First-principles data

Calculations on ZrPt2SSe5 [Cm] with optB88-vdW yield a calculated smallest direct gap of 0.828 eV.